When Co3O4 (space group C2/m) is calculated with r²SCAN+U+rVV10 (remark: the magnetic order is undecided), the total spin moment per formula unit is 0.00 μB.
When BaMnSb2 (space group P4/nmm) is calculated with B3PW91, the magnetic moment per formula unit is 0.00 μB.
We ran r²SCAN+U on HgNi4O5 (mercury nickel oxide) (space group #194) and found that its M_tot is 0.00 μB per formula unit.
When K3P2Cl9 (space group P321) is calculated with PBE, the magnetic moment is 0.00 μB per formula unit.